DFT results

Formula & Symmetry & System & Functional & Isomeric shift of iridium referred to Ir metal [mm/s] \\
\hline
Sr5IrAg & C2/c & 193Ir Mössbauer spectrum & r2SCAN meta-GGA & 2.97 \\
Sc3Ir2Sn3 & P-62m & 193Ir Mössbauer spectroscopy & r2SCAN meta-GGA & 0.78 \\
La8RhIrPt2 & P2/m & 193Ir Mössbauer spectroscopy & r2SCAN meta-GGA & 3.55 \\